Simulation summary

MACE-MPA-0 (machine-learned potential) gives Mo2Cu in #225 a volume of the unit cell (Z = 4) of 195.0 Å³.

optPBE-vdW gives IrNiCu2 in Pmm2 a volume of the unit cell of 50.61 Å³, a number of formula units Z of 1 and a volume per atom of 12.65 Å³.

PET-OMat-S (machine-learned potential) predicts that Hf2GeSiO8 in #35 has a volume of the unit cell of 257.6 Å³ and a number of formula units Z of 2.

DFT-PBEsol gives CdPbSTe in R3m a volume of the unit cell (hexagonal axes, 12 atoms) of 314.0 Å³.

r2SCAN+U predicts that Cr3F7 in C2/m has a volume of the unit cell (40 atoms) of 515.2 Å³.

r2SCAN+U predicts that NaBe2CrO4 in R-3m has a volume of the unit cell (hexagonal axes, Z = 3) of 205.7 Å³ and a volume per atom of 8.570 Å³.

optB86b-vdW gives BiSCl in #11 a volume of the unit cell (Z = 2) of 169.7 Å³.

DFT-r2SCAN gives CaLaO2 in Fd-3m a volume of the unit cell of 988.8 Å³ and a number of formula units Z of 16.